First-principles data

HSE06, as a correction to r²SCAN gives the (111) surface of Sr(IO3)2 [Pa-3] (against: SiC) (remark: about 2.1 eV less on a face of like energy) a surface HSE06-calculated ionization energy (IE) of 7.35 eV and a depth of the HSE06 conduction band minimum below the vacuum level of 2.03 eV. HSE06, as a correction to r²SCAN+rVV10 gives the (101) surface of BaSn2Br6 [P21/c] a surface HSE06-calculated ionization energy (IE) of 6.72 eV and an E_vac − E_CBM (HSE06, most stable face) of 2.92 eV. HSE06, as a correction to r²SCAN+rVV10 gives the (4-3-11) surface of CrB6O12 [R-3] a surface HSE06-calculated ionization energy (IE) of 8.81 eV and an E_vac − E_CBM (HSE06, most stable face) of 6.71 eV. HSE06, as a correction to r²SCAN+rVV10 gives the (001) surface of CsAl2SbTe2 [P42/mmc] (atoms: as cut) a surface HSE06-calculated ionization energy (IE) of 1.20 eV and a depth of the HSE06 conduction band minimum below the vacuum level of -0.48 eV.